DFT (r2SCAN) run on ZnHfNbC (space group P2/m) finished: unit cell volume = 121.6 Å³, number of formula units Z = 2
DFT-PBEsol run on Ba2CuO3 (space group Immm) finished: unit cell volume (12 atoms) = 200.9 Å³
DFT-PBE run on B1 Ga1 Sb2 (space group R3m) finished: unit cell volume (hexagonal axes, 12 atoms) = 286.0 Å³
DFT (r2SCAN) run on Ga3 Pd1 Sc2 (space group P6_3/mmc) finished: unit cell volume (Z = 2) = 203.6 Å³, volume per atom = 16.97 Å³
DFT-PBEsol run on MnAg5 (space group Cmmm) finished: unit cell volume (12 atoms) = 196.2 Å³, volume per atom = 16.35 Å³
HSEsol run on chalcopyrite AgAlS2 (space group I-42d) finished: unit cell volume = 331.4 Å³, number of formula units Z = 4
PET-OMAD-S (machine-learned potential) run on germylsodium (NaGeH3) (space group R3m) finished: unit cell volume (hexagonal axes) = 235.7 Å³, number of formula units Z = 3
DFT (r2SCAN) run on Be1 Co2 Re2 Si1 (space group Cmcm) finished: unit cell volume = 264.7 Å³, number of formula units Z = 4
DFT (r2SCAN) run on Mg4 Pt1 Rh1 Sn2 (space group P-6m2) finished: unit cell volume (8 atoms) = 154.7 Å³, volume per atom = 19.34 Å³
r2SCAN-L run on Ag3TeO3F3 (space group R3) finished: unit cell volume (hexagonal axes, 30 atoms) = 427.3 Å³, volume per atom = 14.24 Å³
DFT (r2SCAN) run on Mg2 Pb1 Se1 Te2 (space group Cm) finished: unit cell volume (24 atoms) = 822.4 Å³
DFT-PBEsol run on Cd6 Se1 Te5 (space group Cm) finished: unit cell volume (24 atoms) = 796.4 Å³, volume per atom = 33.18 Å³
PET-MAD-S 1.6 (machine-learned potential) run on γ-cuprous chloride finished: unit cell volume (8 atoms) = 153.0 Å³
r2SCAN+rVV10 run on juangodoyite Na2Cu(CO3)2 finished: unit cell volume (Z = 2) = 247.9 Å³, volume per atom = 11.27 Å³
DFT-PBE run on Li2ClF (space group P4/mmm) finished: unit cell volume (Z = 1) = 52.80 Å³
r2SCAN+U run on In4 O24 Pb1 V6 Zn1 (space group C2/m) finished: unit cell volume (Z = 2) = 968.4 Å³